Simulation summary

1. Ta2CoB2 (Immm, orthorhombic): r²SCAN rigidity modulus 203.9 GPa, modulus of elasticity in tension 495 GPa
2. SrY3Ge4 (Pmmn, orthorhombic): r²SCAN rigidity modulus 49 GPa, modulus of elasticity in tension 117 GPa